DFT results

According to r2SCAN, ZrRu on BeTe(110) has a specific interface energy γi of 0.76 J m-2. At the r²SCAN+rVV10 shifted to the HSE06 gap level, CaY₂Se₄ (P2/m, #10) shows a theoretical optical absorption onset relative to Eg of 1.10 eV, a direct absorption edge (α = 10 μm⁻¹) of 3.28 eV, an α_direct at λ = 589 nm of 0.024 per μm and a limiting efficiency of a 0.5-micrometre-thick solar cell based on the direct absorption spectrum of 3.7 %. According to r²SCAN+rVV10, Tl₃Ho₃PaS₈ (R3̄m, #166) has a hole mass parallel to the c-axis of 25 m_0. According to AM05, Mg4HgZnO6 (P-3m1) has an average electron effective mass of 0.37 m_0. At the r²SCAN+rVV10 level, the (101) face of Cu₂MgSiTe₄ (I4̄2m, #121) (half a plane of Mg termination above Te) shows a surface energy averaged over both terminations of 0.53 J m-2, a filled surface-state level above Ev of 0.24 eV and a mean surface stress (fxx + fyy)/2 (tension positive) of -0.2 N/m. At the PBEsol level, NbW₂Al₅ (P4/mmm, #123) shows a N(E) within ~0.2 eV of EF of 0.717 states/eV per atom. At the r2SCAN level, LiCo₂Ge (Fm3̄m, #225) shows an elastic shear modulus of 105 GPa and a Young's modulus E of 249 GPa. According to r2SCAN, Y₂CuO₄ (Cmce, #64) has a Vzz at the Y nucleus of 4.16 ×10²¹ V/m², an yttrium electric field gradient (EFG) asymmetry parameter of 0.91, a Vzz at the Cu nucleus of -2.76 ×10²¹ V/m², a copper electric field gradient (EFG) asymmetry parameter of 0.08, an abs(CQ) for Cu of 14.7 MHz and a highest Cu NQR frequency of 7.34 MHz. According to r²SCAN+rVV10, amorphous niobium tantalum titanium oxide (Ta/(Nb+Ta+Ti) = 0.3, Ti/(Nb+Ta+Ti) = 0.3) (remark: a learned potential made the glass) has a harmonic specific heat at 500 K of 0.512 J/(g K) and a harmonic specific heat at 600 K of 0.531 J/(g K). At the r2SCAN level, MgB₂S₄ (P2₁/c, #14) shows a b-axis hole effective mass of 0.83 m_0, a mh* at 12° from [101] of 1.8 m_0 and a mh* at 13° from [101̄] of 3.4 m_0. According to r2SCAN, Ba₃SrMg₂Te₂O₁₂ (R3m, #160) has an E_hull of 5 meV atom⁻¹, a cohesive energy per atom of 5.02 eV atom⁻¹, a D_calc of 6.25 g/cm³ and a heat of formation with spin-orbit effects included of -2.515 eV atom⁻¹. At the vdW-DF2 level, iodine at the selenium position (I_Se) (site 2 of 4) in HfZrSn₂Se₈ (P3̄m1, #164) (on 1 of 24 sublattice sites) (remark: doubtful) shows a net magnetic moment of the simulation cell (spin only) of 0.185 μB and a maximum local spin moment of 0.018 μB. At the r²SCAN shifted to the HSE06 gap with spin–orbit coupling level, FrRb₂I₃ (P3̄m1, #164) shows a static index of refraction (electronic only) of 1.71, an electronic contribution to the dielectric constant of 2.93, a real refractive index (589 nm) of 1.75, a long-wavelength Δn of 0.004, a birefringence value (Δn) at λ = 589 nm of 0.005 and an Abbe's number of 26. At the r²SCAN+rVV10 level, amorphous lanthanum yttrium aluminum oxide (La₀.₅₄Y₀.₂₄Al₀.₂₂O₁.₅) (remark: a learned potential made the glass) shows a harmonic specific heat at 500 K of 0.452 J/(g K) and a harmonic specific heat at 600 K of 0.464 J/(g K). At the r²SCAN+rVV10 level, AgOF2 (C2) shows an average volume per atom of 16.4 Å³ per atom. According to r²SCAN with spin–orbit coupling, B6C (R-3m) (remark: The undoped crystal's own electrons and holes change the coefficient by 10 μV/K or more up to 10²¹ per cm³ at 300 K, up to 10²¹ at 600 K and up to 10²¹ at 900 K, and the second set's often at heavier doping and lower temperature too. Those values hang on the overlap, and on giving electrons and holes the same relaxation time. r2SCAN can close a real gap) has a ni at 300 K of 3.7e+20 cm⁻³, a ni at 600 K of 4.7e+20 cm⁻³ and a ni at 900 K of 5.9e+20 cm⁻³.